DFT results

r2SCAN+rVV10 run on InYBa2Te5 [#36] finished: formation energy = -1.57 eV/atom
r2SCAN shifted to the HSE06 gap run on RbK4Np3O12 [Im-3m] finished: onset of direct absorption at 10 per μm = 4.25 eV, direct absorption at 589 nm = 0.00 per μm, efficiency of an ideal solar cell 0.5 μm thick by direct absorption = 0.2 %
r²SCAN run on Ir4La2Ge3P [#115] finished: states at the Fermi level per eV per atom of its element (La 5d) = 0.49, states at the Fermi level per eV per atom of its element (La 4f) = 0.058, states at the Fermi level per eV per atom of its element (Ir 5d) = 0.28, states at the Fermi level per eV per atom of its element (Ge 4s) = 0.027, states at the Fermi level per eV per atom of its element (Ge 4p) = 0.30, states at the Fermi level per eV per atom of its element (P 3p) = 0.12
PET-MAD-S 1.6 (machine-learned potential) run on Al3BNP3 [#8], (010)-plane biaxial strain: -2% finished: energy relative to the unstrained cell = 9.572 meV/atom, mean in-plane stress, positive in tension = -5.043 GPa
r2SCAN+rVV10 run on ordered Ge0.5Si0.5As0.5P0.5 [#156], temp. 300 K finished: median speed (heat carriers along the worst direction) = 1.4 km/s, median lifetime (heat carriers along the worst direction) = 220 ps
r²SCAN run on NiCoP [#216] finished: largest spin moment within a sphere = 0.75 μB
r2SCAN+D3(BJ) run on GdFClI [R3m] finished: formation energy = -2.99 eV/atom
r²SCAN run on In2ZnPt2PdZr3 [#38] finished: plasma frequency = 3.04 eV, rms Fermi velocity = 4.91 ×10⁵ m/s, resistivity times mean free path = 28.6 ×10⁻¹⁶ Ω m², lowest plasma frequency = 0.93 eV, highest plasma frequency = 5.07 eV, resistivity times mean free path along best axis = 10.7 ×10⁻¹⁶ Ω m²
r²SCAN run on AlAgZr [#63] finished: mean Bader basin volume (Zr) = 16.3 Å³, mean Bader basin volume (Ag) = 21.4 Å³, mean Bader basin volume (Al) = 17.5 Å³
r²SCAN run on Tc2Sm2O7 [#227], temp. 300 K finished: median free path (heat carriers) = 48 nm, median speed (heat carriers) = 3.2 km/s, median lifetime (heat carriers) = 13 ps
r2SCAN+rVV10 run on Au(111) (Fm-3m) covered by TaNi2(110) (I4/mmm), fit 2 finished: work of separation = 3.33 J/m², shortest distance across = 2.61 Å, contact potential = -0.266 eV
r²SCAN run on CuPdNiTi [#119] finished: interband ε2 (0.5 eV) = 2.8, interband ε2 (0.75 eV) = 6.2, interband ε2 (1 eV) = 22, interband ε2 (1.25 eV) = 38, interband ε2 (1.5 eV) = 34, interband ε2 (2 eV) = 29